Within r2SCAN+rVV10, Ta_V in α-Cu₃V₂O₈ (space group P-1) (1/4 substitution) (remark: doubtful: it includes the strain energy of another functional's geometry) is found to have a substitution energy of -0.95 eV.
Ti₂NiCu intermetallic (space group P4/mmm) was studied in r²SCAN, where its unscreened plasma energy of free electrons equals 3.77 eV, its least unscreened plasma energy over polarisations equals 3.04 eV, its lowest plasmon equals 7.56 eV, its sunlight absorbed by an opaque piece equals 43 %, its daylight through a 10 nm film equals 37 % and its width of hyperbolic range equals 0.00 eV.
trigonal Ti₃O(0001) with a fcc aluminum(100) overlayer, fit 2 was studied in r2SCAN+rVV10, where its work of separation equals 3.68 J/m², its shortest distance across equals 2.60 Å and its contact potential equals -0.433 eV.
ThMnAl (space group Imma) was studied in r²SCAN, where its magnetic moment equals 0.00 μB/atom.
MnHfSnO₆ (manganese hafnium tin oxide) (space group P4₂nm) (T/K = 300) was studied in r2SCAN+U, where its frequency below which heat is carried (50%) equals 73 cm-1 and its frequency below which heat is carried (90%) equals 198 cm-1.
HoAlO₃ perovskite was studied in r²SCAN, where its mean phonon frequency (Ho) equals 140 cm-1, its mean phonon frequency (Al) equals 435 cm-1 and its mean phonon frequency (O) equals 478 cm-1.
the a-Al₂O₃/Ni₃Re interface was studied in r2SCAN with HSE06 band edges (remark: a learned potential made the glass; doubtful), where its hole barrier equals 3.876 eV.
La₂Cu₂O₅ (lanthanum copper oxide) (space group Pbam) ((100) plane strained biaxially by +1.6%) was studied in WC, where its density of states within about 0.4 eV of the Fermi level equals 0.245 states/eV per atom.
Within r²SCAN, the (001) surface of PrRu2P2 (space group I4/mmm) (ending in Pr over P) is found to have a work function of 2.84 eV.
ScGaTe2 (space group R-3m) was studied in r2SCAN+rVV10, where its bulk modulus equals 38 GPa.
Within r2SCAN with hybrid band edges, the 4H-SiC–a-La₀.₆Al₀.₄O₁.₀₉N₀.₂₇ interface (remark: a learned potential made the glass; this method failed a lab check: barrier for electrons) is found to have an electron barrier of 0.438 eV.
Electrons in BaLaCuO3 (space group Cmcm) was studied in HSE06 with spin–orbit coupling, where its highest power factor over relaxation time (300 K) equals 9.4 ×10¹⁰ W/(m K² s), its highest power factor over relaxation time (600 K) equals 18 ×10¹⁰ W/(m K² s) and its highest power factor over relaxation time (900 K) equals 26 ×10¹⁰ W/(m K² s).
Within HSE06 with spin–orbit coupling, holes in In2 S1 Se2 (space group I4₁md) is found to have a highest power factor over relaxation time (with a coefficient of at least 100 microvolt per K, 300 K) of 14 ×10¹⁰ W/(m K² s).
MgSn₈ intermetallic (space group I4/mmm) (at the lattice parameters of MgIn₈) was studied in PBEsol, where its mean distance to the nearest neighbour equals 3.111 Å and its mean distance from the Sn site to its 12 nearest neighbours equals 3.292 Å.
InSn₂Sb₃ (indium tin antimonide) (space group I4/mmm) was studied in r2SCAN+rVV10, where its states at the Fermi level per eV per atom of its element (In 5s) equals 0.10, its states at the Fermi level per eV per atom of its element (In 5p) equals 0.21, its states at the Fermi level per eV per atom of its element (Sn 5s) equals 0.11, its states at the Fermi level per eV per atom of its element (Sn 5p) equals 0.26, its states at the Fermi level per eV per atom of its element (Sb 5s) equals 0.033 and its states at the Fermi level per eV per atom of its element (Sb 5p) equals 0.58.
Within DD-RSH-CAM, Hᵢ in Ag3 La1 P2 S8 (space group C2/c) is found to have a transition level above valence band (+1/-1) of 2.34 eV and a transition level below conduction band (+1/-1) of 1.32 eV.
NaCa2C3H (space group P4/mbm) was studied in r2SCAN shifted to the HSE06 gap, where its theoretical onset above band gap equals 0.53 eV, its onset of direct absorption at 10 per μm equals 2.99 eV, its direct absorption at 589 nm equals 0.00 per μm and its efficiency of an ideal solar cell 0.5 μm thick by direct absorption equals 8.1 %.
Mg₄RhIrSn₂ intermetallic (space group P-6m2) was studied in r²SCAN, where its states at the Fermi level per eV per atom of its element (Rh 4d) equals 0.41, its states at the Fermi level per eV per atom of its element (Ir 5d) equals 0.39, its states at the Fermi level per eV per atom of its element (Sn 5s) equals 0.037 and its states at the Fermi level per eV per atom of its element (Sn 5p) equals 0.51.
MgMnSi (magnesium manganese silicide) (space group P4/nmm) was studied in r²SCAN, where its magnetic moment equals 0.00 μB/atom.
Within r2SCAN with spin–orbit coupling, Tl₂SrCrCl₆ (thallium strontium chromium chloride) (space group P-1) is found to have a magnetic anisotropy constant of 0.22 MJ/m³, a magnetic anisotropy energy of 0.38 meV per magnetic atom and a spin magnetisation of 0.17 T.
KCuH2 (space group C2/m) (+2% uniaxial strain along [001]) was studied in PBEsol, where its energy relative to the unstrained cell equals 0.704 meV/atom and its uniaxial stress, positive in tension equals 0.760 GPa.
Within r²SCAN, Mn₂GaCr₃S₈ (manganese gallium chromium sulfide) (space group R-3m) (T/K = 600) is found to have a frequency below which heat is carried in 100 nm grains (50%) of 70 cm-1 and a frequency below which heat is carried in 100 nm grains (90%) of 186 cm-1.
R-3m KPrS2(0001) on C2/c YNbO4(22-1) was studied in r2SCAN+rVV10, where its work of separation equals 0.28 J/m², its shortest distance across equals 2.49 Å and its interface dipole equals -0.58 eV.
Within r²SCAN, A15 Mo₃Sn (space group Pm-3n) is found to have a rms displacement along one axis at 298 K (Mo) of 0.057 Å and a rms displacement along one axis at 298 K (Sn) of 0.059 Å.